Simulation summary

Task: estimate the LDA result for PdCrO4 [Cmmm] (spins 120° spiral).
Answer: density of states within about 0.4 eV of the Fermi level 0.444 states/eV per atom and largest spin moment on one atom 1.230 μB

Task: estimate the GGA-PBEsol result for AlIn2GaO6 [P-6m2].
Answer: lowest optical phonon at the zone centre (negative if imaginary) 87.22 cm⁻¹, mean electronic relative permittivity 4.289, lattice thermal conductivity along the c axis at 300 K 17.38 W/(m K), long-wavelength refractive index (mean over directions) 2.071 and birefringence (extraordinary less ordinary index) -0.027

Task: estimate the r²SCAN result for the (10-1) surface of Ba5Sb2O2 [Cc] (remark: perhaps lowered by a distortion).
Answer: surface energy 0.52 J/m2

Q: What does r²SCAN give for Y5As2O10Cl [C2/m]?
A: The hole mass (at 8° from a) is 2.4 m_e, the hole mass (at 8° from the normal to the ab plane) is 10 m_e and the hole mass (along b) is 13 m_e.

Q: What does rVV10 give for C4H8N10O8 [P-1] (P = 1 GPa) (remark: without LO-TO splitting)?
A: The top optical phonon is 3350 cm-1.

Task: estimate the r2SCAN+U result for angelellite (Fe4O3(AsO4)2).
Answer: energy above hull 0.0 meV/atom and density 4.77 g/cm³
In experiments on Fe4O3(AsO4)2 (P-1), the density is 4.862 g/cm³ (angelellite, X-ray density from cell).

Task: estimate the r²SCAN result for Fe2Co3Ge [P-3m1].
Answer: rms displacement along one axis at 298 K (Fe) 0.061 Å, rms displacement along one axis at 298 K (Co) 0.062 Å and rms displacement along one axis at 298 K (Ge) 0.064 Å

Task: estimate the r2SCAN+rVV10 result for Hf1 Nb2 Te2 [I4/mmm] (remark: metallic, and in good metals electrons carry most of the heat).
Answer: bulk over shear modulus 1.68, longitudinal sound speed 3.59 km/s, transverse sound speed 2.07 km/s, mean sound speed 2.30 km/s, Debye temperature 241 K and minimum lattice thermal conductivity 0.53 W/(m K)